DFT results

When Ba2AgSbO6 in I4/m is calculated with revTPSS (remark: doubtful), the hole effective mass (harmonic mean over directions) is 2.021 m0.

We ran GAM on Mg3Y2O6 in R3m (remark: doubtful) and found that its hole effective mass (harmonic mean over directions) is 2.664 m0.

When CuGaC4P4 in P-43m is calculated with r2SCAN+D3(BJ)-ATM, the hole effective mass (harmonic mean over directions) is 1.249 m0 and the maximum zone-centre vibrational frequency of the computational cell is 1457 cm-1.

When Na2CoSnO4 in P2/m is calculated with HISS (remark: doubtful), the hole effective mass (harmonic mean over directions) is 1.844 m0.

When ScInN2 in R-3m is calculated with LDA, the hole effective mass (harmonic mean over directions) is 0.397 m0.

We ran MS0 on ULa2O6 in P-3m1 and found that its hole effective mass (harmonic mean over directions) is 1.784 m0.

We ran r²SCAN on Rb2AuCuS2 in C2/m (remark: doubtful) and found that its hole effective mass (harmonic mean over directions) is 0.478 m0.

We ran PBEsol on Rb2ZnF2I2 in I4/mmm (remark: doubtful) and found that its hole effective mass (harmonic mean over directions) is 1.006 m0.

When CdBr2 (cadmium dibromide) in I-42d is calculated with r²SCAN, the hole effective mass (harmonic mean over directions) is 1.132 m0.

When Mg3AsCl3 in Pm-3m is calculated with LDA (remark: doubtful), the hole effective mass (harmonic mean over directions) is 0.589 m0.

When KAg2PCl6 in R3 (+3% biaxial strain in the (0001) plane) is calculated with vdW-DF2 (remark: doubtful), the hole effective mass (harmonic mean over directions) is 2.000 m0.

When Cs6RbKHg4P4 in Cm is calculated with r²SCAN (remark: doubtful), the hole effective mass (harmonic mean over directions) is 1.633 m0.